When TiNb4 (I4/m) is calculated with DFT (PBEsol), the density of states N(E) averaged over approximately EF ± 0.2 eV is 1.578 states/eV per atom. We ran hybrid DFT (HSE06) on cubic zirconium carbide and found that its density of states N(E) averaged over approximately EF ± 0.2 eV is 0.097 states/eV per atom. We ran rev-vdW-DF2 on ZnCuAl (Ama2) (on the lattice of AuCuAl) and found that its density of states N(E) averaged over approximately EF ± 0.2 eV is 0.236 states/eV per atom. When the (100) surface of WTiSiGe3 (C2) (6.3 Å film) is calculated with DFT (PBEsol), the density of states N(E) averaged over approximately EF ± 0.2 eV is 0.708 states/eV per atom. We ran r²SCAN+rVV10 on WRuNi2 (I-4m2) and found that its density of states N(E) averaged over approximately EF ± 0.2 eV is 0.785 states/eV per atom and its ⟨vF⟩ is 3.039 10⁵ m/s. We ran DFT (r2SCAN) on Pt5Cd (C2/m) (on the lattice of Pt5Zn) and found that its density of states N(E) averaged over approximately EF ± 0.2 eV is 0.954 states/eV per atom. When Fe6Al2O (Fm-3m) is calculated with PBEsol+SOC, the density of states N(E) averaged over approximately EF ± 0.2 eV is 1.202 states/eV per atom, the highest spin magnetic moment among all atomic sites is 1.334 Bohr magnetons and the largest absolute orbital contribution to an atom's magnetic moment is 0.064 Bohr magnetons. We ran DFT (r2SCAN) on BaPt2Ga2 (I4/mmm) (on the lattice of BaAu2Ga2) and found that its density of states N(E) averaged over approximately EF ± 0.2 eV is 0.520 states/eV per atom, its Drude plasma energy ħω_p averaged over directions is 5.218 eV, its in-plane Drude plasma frequency is 5.966 eV, its ħω_p,c is 3.241 eV, its ⟨ρλ⟩ (orientational average) is 13.02 10⁻¹⁶ Ω m² and its product of resistivity and electron mean free path in the ab plane is 9.985 10⁻¹⁶ Ω m². We ran HISS on rutile-type iridium oxide (+2% uniaxial strain along [100]) and found that its density of states N(E) averaged over approximately EF ± 0.2 eV is 0.360 states/eV per atom, its E_strain is 1.794 meV per atom and its stress along the uniaxial loading direction (positive for tension) is 2.897 GPa. We ran rev-vdW-DF2 on ZnAl (P4/mmm) and found that its density of states N(E) averaged over approximately EF ± 0.2 eV is 0.306 states/eV per atom and its ⟨vF⟩ is 15.83 10⁵ m/s. When Zn3PrBi2 (P-3m1) (on the lattice of Li3PrBi2) is calculated with PBEsol+SOC, the density of states N(E) averaged over approximately EF ± 0.2 eV is 1.410 states/eV per atom, the highest spin magnetic moment among all atomic sites is 1.998 Bohr magnetons and the largest absolute orbital contribution to an atom's magnetic moment is 1.564 Bohr magnetons. We ran DFT (r2SCAN) on Co3Ga (Fm-3m) and found that its density of states N(E) averaged over approximately EF ± 0.2 eV is 0.819 states/eV per atom, its ⟨vF⟩ is 3.278 10⁵ m/s, its spin polarization P close to the Fermi level is -63.21 %, its isotropic shear modulus μ (Hill approximation) is 78.33 GPa, its modulus of elasticity (Hill average) is 204.9 GPa and its c11 is 227.7 GPa.